DFT results

RbMnIO6 [P312] by r²SCAN => Weiss temperature -20 K
Rb3Mo2Br9 [P6_3/mmc] by r2SCAN+U+rVV10 => Weiss temperature -251 K
MgCrN2 [P6_3/mmc] by r²SCAN (remark: The state that began with all its spins parallel has lost its moments, and lies 33 meV per spin above this order in r2SCAN, which is far less than parallel spins do in the model. So its spins don't follow the model, and none of these values can be relied on) => Weiss temperature -1470 K
Nb2F13 [P-1] by r2SCAN+rVV10 => Weiss temperature 0.57 K
EuMnSbF [P4/nmm] by r2SCAN+U => Weiss temperature -465 K
Au(AsF6)F [Imma] by r²SCAN => Weiss temperature -157 K
V6PtGe [Pm-3] by r²SCAN (remark: With all its spins parallel, the crystal lies 2.5 meV per spin above this order in r2SCAN, which is far less than in the model. So its spins don't follow the model, and none of these values can be relied on) => Weiss temperature -35 K
Sr4MnTi3O12 [Im-3m] by r2SCAN+U => Weiss temperature -18 K